DFT results

| Formula | Space group | Theory | Result |
|---|---|---|---|
| MnRaTeO6 | No. 149 | SCAN | cell volume 135.6 Å³; number of atoms in the cell 9 |
| Mg5Cd3S4Se4 | No. 156 | r²SCAN | cell volume 406.6 Å³; number of formula units Z 1 |
| C20H12N4S4 | No. 15 | PET-MAD-S 1.6+D3(BJ) (machine-learned potential) | cell volume (160 atoms) 1786 Å³ |
| Zr2Rh2O7 | No. 227 | r²SCAN | cell volume 961.0 Å³; number of atoms in the cell 88; volume per atom 10.92 Å³ |
| Sn4Pt | No. 68 | PBE | cell volume 503.0 Å³; number of atoms in the cell 20; volume per atom 25.15 Å³ |
| ScK5O2F4 | No. 164 | r²SCAN | cell volume (Z = 1) 194.4 Å³ |
| NbMg2 | No. 70 | PBEsol | cell volume 1019 Å³; number of formula units Z 16 |
| NaCaClBr2 | Cmcm | r²SCAN | cell volume 556.9 Å³; number of atoms in the cell 20; volume per atom 27.84 Å³ |
| Cs2MgBr2Cl2 | I4/mmm | MS1 | cell volume 486.2 Å³; number of atoms in the cell 14 |
| Ni2Rh4WTa | No. 38 | r²SCAN | cell volume 216.0 Å³; number of atoms in the cell 16; volume per atom 13.50 Å³ |
| Ga4N | No. 215 | LDA | cell volume (Z = 1) 77.24 Å³; volume per atom 15.45 Å³ |
| Ca2ZnGa | Fm-3m | WC | cell volume (16 atoms) 376.5 Å³ |